Calculated properties

Task: estimate the r2SCAN meta-GGA result for K₂Pb(OH)₆ (potassium hexahydroxoplumbate(IV)) (R-3, no. 148).
Answer: rms displacement at 298 K (K, c) 0.133 Å, rms displacement at 298 K (K, perpendicular to c) 0.147 Å, rms displacement at 298 K (Pb, c) 0.104 Å, rms displacement at 298 K (Pb, perpendicular to c) 0.102 Å, rms displacement at 298 K (O, c) 0.135 Å and rms displacement at 298 K (O, perpendicular to c) 0.128 Å

Q: What does rev-vdW-DF2 give for BeZn2Te3 (P3m1)?
A: The calculated band gap is 1.58 eV.

Task: estimate the r2SCAN meta-GGA result for In₂SiO₅ (Pnnm, no. 58) (absolute temperature 300 K).
Answer: lattice thermal conductivity 6.4 W/(m K), isotopically pure lattice thermal conductivity 6.4 W/(m K), lattice thermal conductivity in 100 nm grains 3.8 W/(m K), lattice thermal diffusivity 3.1 mm²/s, isochoric heat capacity 2.06 MJ/(m³ K) and heat capacity weighted anharmonic linewidth percent of frequency 1.6

Task: estimate the Boltzmann equation in the hybrid HSE06 result for Be2SeS (I-42d) (temperature: 300).
Answer: mean lattice thermal conductivity in HSE06 at 300 K 60.0 W/(m K), lattice thermal conductivity in its worst direction at 300 K by the Boltzmann equation in HSE06 57.12 W/(m K), ratio of the best direction's lattice thermal conductivity to the worst's at 300 K by the Boltzmann equation in HSE06 1.14, mean width of the phonons, as a share of their frequency, at 300 K by the Boltzmann equation in HSE06 0.27 % and share of the lattice thermal conductivity that is tunnelling between modes at 300 K by the Boltzmann equation in HSE06 0.28 %

Q: What does r2SCAN meta-GGA give for Cu₃FeS₄ (I-42m, no. 121)?
A: The bulk modulus is 86 GPa.

Task: estimate the r2SCAN meta-GGA result for the Th₅N₄H₈ (0001) surface (R-3m, no. 166).
Answer: surface ionization energy 3.04 eV

Task: estimate the r2SCAN meta-GGA result for eta-Mo₃Co₃N.
Answer: elastic constant (C11) 419 GPa, elastic constant (C12) 176 GPa and elastic constant (C44) 97.3 GPa

Task: estimate the r2SCAN+D3(BJ) result for the SrYCuS₃ (010) surface (P2₁/m, no. 11) (t_film = 5.8 Å) (remark: doubtful: it includes the strain energy of another functional's geometry).
Answer: surface energy 1.15 J/m²

Q: What does r2SCAN meta-GGA give for Ta₅Nb₄W (P4/mmm, no. 123)?
A: The shear modulus is 51.7 GPa, the Young's modulus is 143 GPa, the Poisson ratio is 0.38, the density is 13.6 g/cm³, the hydrostatic bulk modulus is 199 GPa and the universal anisotropy index is 0.12.

Task: estimate the r2SCAN+rVV10 result for Rb5TaTl2As4 (Pnma).
Answer: mean Bader charge (Rb) 0.75 e, mean Bader charge (Ta) 1.37 e, mean Bader charge (Tl) 0.00 e and mean Bader charge (As) -1.28 e

Q: What does r2SCAN meta-GGA give for CuGaSiSe4 (I-4) (at 300 K)?
A: The frequency below which heat is carried in 100 nm grains (50%) is 47 cm-1 and the frequency below which heat is carried in 100 nm grains (90%) is 79 cm-1.

Task: estimate the r2SCAN meta-GGA result for Zr₂OsCo (R-3m, no. 166) (+3% biaxial strain parallel to (110)) (remark: not the ground state).
Answer: magnetic moment 0.00 μB per atom

Task: estimate the r2SCAN meta-GGA result for the (110) surface of Ru2MnSn (Fm-3m) (ending in Ru2MnSn over Ru2MnSn).
Answer: outer atoms move out from slab middle (Ru) -0.14 Å, outer atoms move out from slab middle (Sn) 0.19 Å and outer atoms move out from slab middle (Mn) -0.04 Å

Task: estimate the PBEsol+D3(BJ) result for neutral V_{Sb} (site 2 of 2) in Ga₆P₃AsSb₂ (P3m1, no. 156) (36-atom host supercell).
Answer: calculated gap between filled and empty levels 0.000 eV

Q: What does r2SCAN meta-GGA give for La₅Ni₂Sn (I4/mcm, no. 140)?
A: The resistivity times mean free path along worst axis is 33.9 ×10⁻¹⁶ Ω m² and the spin polarisation of current is -5 %.

Task: estimate the r2SCAN meta-GGA result for Mg₃Ta₂O₈ (C2/c, no. 15).
Answer: rms displacement along one axis at 0 K (Mg) 0.052 Å, rms displacement along one axis at 0 K (Ta) 0.029 Å and rms displacement along one axis at 0 K (O) 0.056 Å

Task: estimate the rVV10 result for TaSe₂H (R3m, no. 160).
Answer: lowest optical phonon at the zone centre (negative if imaginary) 145.6 cm⁻¹

Task: estimate the r2SCAN meta-GGA result for TiW₃Fe₈ (P3m1, no. 156).
Answer: bulk modulus 200 GPa

Task: estimate the MACE-MPA-0 (machine-learned potential) result for MoFe₃ (Cmcm, no. 63).
Answer: lowest optical phonon at the zone centre (negative if imaginary) 119.2 cm⁻¹

Q: What does r2SCAN shifted to the HSE06 gap give for Sr4TiRuO8 (Cmmm)?
A: The refractive index at 589 nm (along a) is 2.21, the refractive index at 589 nm (along b) is 2.24 and the refractive index at 589 nm (along c) is 2.21.

Q: What does r2SCAN+rVV10 give for Cmcm HfGe2(010) on P63/mmc Zn(0001)?
A: The work of separation is 1.96 J/m², the shortest distance across is 2.59 Å and the contact potential is -0.469 eV.

Task: estimate the r2SCAN meta-GGA result for YAgSnS₃ (P2₁/m, no. 11).
Answer: distance to the next valence band 0.13 eV

Q: What does r2SCAN meta-GGA give for SrEu₂(PO₄)₂ (R-3m, no. 166)?
A: The energy above hull is 8 meV/atom, the cohesive energy is 5.86 eV/atom and the density is 5.83 g/cm³.

Task: estimate the r2SCAN meta-GGA result for ordered BeSiAs₀.₅P₁.₅ (Pm, no. 6).
Answer: bulk modulus 93 GPa